Simulation summary

When AlGaTa2O8 in Cm is calculated with GGA-PBEsol, the unit cell volume (24 atoms) is 289.3 Å³. When Cu7Au in Fm-3m is calculated with r²SCAN, the unit cell volume (32 atoms) is 394.2 Å³. We ran r²SCAN on LiVTeO6 in P-31c and found that its unit cell volume (Z = 2) is 205.2 Å³. When LuYTa2O8 in P2 is calculated with r²SCAN, the volume of the conventional unit cell (12 atoms) is 144.9 Å³. When Cs5Au2Bi in C2/m is calculated with GGA-PBE, the volume of the conventional unit cell (32 atoms) is 2103 Å³. When MgSc2Ti in P4/mmm is calculated with MACE-MPA-0 (machine-learned potential) (remark: doubtful: it relaxed to a cell whose proportions differ from the given one's by over 8%), the unit cell volume (4 atoms) is 88.11 Å³. We ran PET-OMat-S (machine-learned potential) on MgHg4S3Te2 in I-4m2 and found that its cell volume is 604.6 Å³ and its number of atoms in the cell is 20. When NaYTe2 in R-3m is calculated with r²SCAN, the volume of the conventional unit cell (hexagonal axes) is 381.4 Å³ and the number of atoms in the cell is 12. We ran r²SCAN on SrLa2In6 in P6/mmm and found that its conventional cell volume is 259.6 Å³ and its number of formula units Z is 1. When Ba2PdIn4Ga3 in P-4m2 is calculated with r²SCAN, the volume of the conventional unit cell is 258.5 Å³ and the number of atoms in the cell is 10. When Y-211 (BaY2CuO5) is calculated with GGA-PBEsol, the volume of the conventional unit cell (Z = 4) is 482.0 Å³ and the volume per atom is 13.39 Å³. We ran r²SCAN on ZrZn2Sb in I-4m2 and found that its unit cell volume is 148.6 Å³ and its number of atoms in the cell is 8. We ran r²SCAN on ThMn12-type ZrFe12 and found that its volume of the unit cell is 332.3 Å³ and its number of formula units Z is 2. When CsCl-type SiRu is calculated with PET-OMat-S (machine-learned potential), the conventional cell volume (Z = 1) is 25.31 Å³. When BeZn2Se3 in P3m1 is calculated with SevenNet-l3i5 (machine-learned potential), the unit cell volume (Z = 1) is 129.8 Å³ and the volume per atom is 21.63 Å³. We ran MS-B86bl on LaTi2PdRh in I4mm and found that its cell volume V (10 atoms) is 203.3 Å³. We ran GGA-PBEsol on cubic BaSnO3 and found that its cell volume V (Z = 1) is 70.18 Å³. We ran r²SCAN on NdMn2Ge2 in I4/mmm and found that its unit cell volume is 189.9 Å³ and its number of formula units Z is 2. We ran HSE on RuPdSb in F-43m and found that its unit cell volume (Z = 4) is 218.1 Å³. When Ge2Sc2Te5 in P-3m1 is calculated with rev-vdW-DF2, the conventional cell volume is 256.9 Å³ and the number of atoms in the cell is 9. We ran r²SCAN+U on Y2NiRhO6 in C2/m and found that its cell volume V (Z = 2) is 229.0 Å³ and its volume per atom is 11.45 Å³. We ran GGA-PBEsol on La4Ir6O19 in I23 and found that its volume of the unit cell is 728.5 Å³ and its number of formula units Z is 2. We ran MACE-MPA-0+D3(BJ) (machine-learned potential) on GeSn3O8 in P3 and found that its unit-cell volume is 269.7 Å³ and its number of formula units Z is 1. When SrCu2Te2 in I4/mmm is calculated with GGA-PBEsol, the unit cell volume (Z = 2) is 234.7 Å³.